First-principles data

crystal & symmetry & functional & result \\
\hline
Ag1 La2 Sn1 & Fm$\bar{3}$m, #225 & r2SCAN meta-GGA & formation energy relative to the convex hull 56 meV/atom; E$_{coh}$ 4.10 eV per atom; D(E$_{F}$) 0.44 per eV per atom; γ$_{bare}$ 4.12 mJ/(mol K²); theoretical density 7.07 g cm⁻³; DFT+SOC formation energy -0.608 eV per atom \\
BaLa2O2 & I4/mmm & r2SCAN+rVV10 & formation energy relative to the convex hull 66 meV/atom; E$_{coh}$ 5.71 eV per atom; D(E$_{F}$) 0.51 per eV per atom; γ$_{bare}$ 6.00 mJ/(mol K²); theoretical density 4.45 g cm⁻³ \\
Rh1 Y2 & C2/m, #12 & r2SCAN meta-GGA & formation energy relative to the convex hull 34 meV/atom; E$_{coh}$ 5.19 eV per atom; D(E$_{F}$) 0.86 per eV per atom; γ$_{bare}$ 6.06 mJ/(mol K²); theoretical density 6.08 g cm⁻³ \\
Sr2NiCu3Si2 & P3m1 & r2SCAN meta-GGA & formation energy relative to the convex hull 6 meV/atom; E$_{coh}$ 4.02 eV per atom; D(E$_{F}$) 0.39 per eV per atom; γ$_{bare}$ 7.44 mJ/(mol K²); theoretical density 5.20 g cm⁻³ \\
La12Fe6Sb & Im-3 & r2SCAN meta-GGA & formation energy relative to the convex hull 177 meV/atom; E$_{coh}$ 4.08 eV per atom; D(E$_{F}$) 0.97 per eV per atom; γ$_{bare}$ 43.3 mJ/(mol K²); theoretical density 6.41 g cm⁻³; DFT+SOC formation energy 0.004 eV per atom \\
Al9 Ca3 Ga2 & Immm, #71 & r2SCAN meta-GGA & formation energy relative to the convex hull 65 meV/atom; E$_{coh}$ 3.40 eV per atom; D(E$_{F}$) 0.32 per eV per atom; γ$_{bare}$ 10.5 mJ/(mol K²); theoretical density 2.96 g cm⁻³ \\
Cu5In & P-62m & r2SCAN meta-GGA & formation energy relative to the convex hull 35 meV/atom; E$_{coh}$ 3.63 eV per atom; D(E$_{F}$) 0.28 per eV per atom; γ$_{bare}$ 3.96 mJ/(mol K²); theoretical density 9.19 g cm⁻³ \\
Ba3 Eu1 O9 Ta2 & P$\bar{3}$m1, #164 & r2SCAN meta-GGA & formation energy relative to the convex hull 0.0 meV/atom; E$_{coh}$ 6.60 eV per atom; D(E$_{F}$) 0.22 per eV per atom; γ$_{bare}$ 7.7 mJ/(mol K²); theoretical density 7.75 g cm⁻³; DFT+SOC formation energy -3.280 eV per atom \\
Ti3Ta2Ge3 & P63/mcm & r2SCAN meta-GGA & formation energy relative to the convex hull 33 meV/atom; E$_{coh}$ 5.78 eV per atom; D(E$_{F}$) 0.65 per eV per atom; γ$_{bare}$ 12.32 mJ/(mol K²); theoretical density 9.01 g cm⁻³; DFT+SOC formation energy -0.585 eV per atom \\
Al2 Mg3 Zn9 & Immm, #71 & r2SCAN meta-GGA & formation energy relative to the convex hull 73 meV/atom; E$_{coh}$ 1.86 eV per atom; D(E$_{F}$) 0.28 per eV per atom; γ$_{bare}$ 9.2 mJ/(mol K²); theoretical density 5.14 g cm⁻³ \\
La6Cu2Au & Immm & r2SCAN meta-GGA & formation energy relative to the convex hull 48 meV/atom; E$_{coh}$ 4.11 eV per atom; D(E$_{F}$) 1.01 per eV per atom; γ$_{bare}$ 21.51 mJ/(mol K²); theoretical density 7.24 g cm⁻³; DFT+SOC formation energy -0.246 eV per atom \\
Ba4Pd4In & P42/n & r2SCAN meta-GGA & formation energy relative to the convex hull 89 meV/atom; E$_{coh}$ 3.53 eV per atom; D(E$_{F}$) 0.60 per eV per atom; γ$_{bare}$ 12.78 mJ/(mol K²); theoretical density 6.46 g cm⁻³ \\
Pt1 Rh1 Ti1 Zn1 & F$\bar{4}$3m, #216 & r2SCAN meta-GGA & formation energy relative to the convex hull 64 meV/atom; E$_{coh}$ 5.14 eV per atom; D(E$_{F}$) 0.80 per eV per atom; γ$_{bare}$ 7.52 mJ/(mol K²); theoretical density 11.89 g cm⁻³; DFT+SOC formation energy -0.808 eV per atom \\
Au2 Nb2 Pt1 & Immm, #71 & r2SCAN meta-GGA & formation energy relative to the convex hull 38 meV/atom; E$_{coh}$ 5.42 eV per atom; D(E$_{F}$) 0.70 per eV per atom; γ$_{bare}$ 8.20 mJ/(mol K²); theoretical density 15.25 g cm⁻³; DFT+SOC formation energy -0.366 eV per atom \\
Co2 Fe7 & P$\bar{3}$m1, #164 & r2SCAN meta-GGA & formation energy relative to the convex hull 11 meV/atom; E$_{coh}$ 4.79 eV per atom; D(E$_{F}$) 0.33 per eV per atom; γ$_{bare}$ 7.11 mJ/(mol K²); theoretical density 8.19 g cm⁻³ \\
Bi3 Ca2 La4 N2 & I4/mmm, #139 & r2SCAN+rVV10 & formation energy relative to the convex hull 87 meV/atom; E$_{coh}$ 4.78 eV per atom; D(E$_{F}$) 0.29 per eV per atom; γ$_{bare}$ 7.5 mJ/(mol K²); theoretical density 6.68 g cm⁻³; DFT+SOC formation energy -1.263 eV per atom \\